Al4WO8 (space group P21/c)
functional: HSE06
theoretical least direct gap: 1.01 eV
density: 5.93 g/cm³
energy above competing phases: 47 meV/atom

CrHgBr3 (space group No. 148)
functional: HSE06
theoretical least direct gap: 0.91 eV
theoretical band gap with spin-orbit coupling: 0.81 eV

Mg4Cd4Zn7GeSe16 (space group P1)
functional: HSEsol
theoretical least direct gap: 1.95 eV
theoretical band gap with spin-orbit coupling: 1.25 eV
density: 4.88 g/cm³
energy above competing phases: 55 meV/atom

ZnMgAgF6 (space group No. 15)
functional: HSE06
theoretical least direct gap: 2.79 eV

Cu2ZnSiSe2S2 (space group P1)
functional: HSE06
theoretical least direct gap: 2.40 eV

Chevrel-phase Mo6ThS8
functional: r2SCAN
theoretical least direct gap: 1.19 eV
theoretical band gap with spin-orbit coupling: 0.98 eV

K2HfB2O6 (space group No. 166)
functional: HSE06
theoretical least direct gap: 5.81 eV
theoretical band gap with spin-orbit coupling: 5.81 eV
density: 4.35 g/cm³
energy above competing phases: -29 meV/atom

Ba5TeS4 (space group No. 12)
functional: HSE06
theoretical least direct gap: 2.65 eV
theoretical band gap with spin-orbit coupling: 2.37 eV
theoretical least direct gap with spin-orbit coupling: 2.54 eV